DFT results

At the vdW-DF3-opt1 level, Zr2ZnC [R-3m, No. 166] shows a unit cell volume (hexagonal axes, Z = 3) of 195.3 Å³ and a volume per atom of 16.27 Å³.

At the r²SCAN+rVV10 level, Na5Sn2 [R-3m] shows a volume of the conventional unit cell (hexagonal axes) of 555.4 Å³ and a number of atoms in the cell of 21.

At the GGA-PBE level, RbTh3As4 [R-3m, No. 166] shows a volume of the unit cell (hexagonal axes) of 735.8 Å³ and a number of formula units Z of 3.

According to r²SCAN, half-Heusler HfIrBi [F-43m] has a unit cell volume of 264.3 Å³ and a number of atoms in the cell of 12.

According to r²SCAN, Sc3TaN4 [R-3m, No. 166] has a cell volume (hexagonal axes) of 265.7 Å³, a number of formula units Z of 3 and a volume per atom of 11.07 Å³.

According to r²SCAN+U, CrNbO4 [Pbcn, No. 60] has a conventional cell volume of 254.4 Å³ and a number of atoms in the cell of 24.

According to HSE, Ag4Si2SeSTe4 [Cm, No. 8] has a cell volume of 667.9 Å³, a number of formula units Z of 2 and a volume per atom of 27.83 Å³.

At the HSE level, K5H4F [C2/m, No. 12] shows a unit cell volume (20 atoms) of 438.6 Å³.

At the r²SCAN level, TbAlCH [R-3m, No. 166] shows a volume of the conventional unit cell (hexagonal axes, 24 atoms) of 295.7 Å³.

According to PET-OMat-S (machine-learned potential), ordered HgS0.125Se0.5Te0.375 [P3m1, No. 156] has a unit cell volume (16 atoms) of 521.7 Å³.

According to MACE-MPA-0 (machine-learned potential), Si2As2O [Cmc21, No. 36] has a volume of the unit cell of 424.2 Å³, a number of atoms in the cell of 20 and a volume per atom of 21.21 Å³.

At the BLYP level, HoIr [Pm-3m] shows a volume of the unit cell (Z = 1) of 41.58 Å³ and a volume per atom of 20.79 Å³.

According to GGA-PBEsol, Ge has a volume of the conventional unit cell (8 atoms) of 182.7 Å³ and a volume per atom of 22.84 Å³.

At the r²SCAN level, K2NaBi [P63/mmc, No. 194] shows a unit cell volume of 316.5 Å³, a number of formula units Z of 2 and a volume per atom of 39.56 Å³.

At the r²SCAN+rVV10 level, GaGeTe [P-3m1, No. 164] shows a cell volume V (Z = 2) of 177.5 Å³.

According to Tersoff (force field), GeSi7 [Cmm2] has a volume of the unit cell of 345.8 Å³ and a number of atoms in the cell of 16.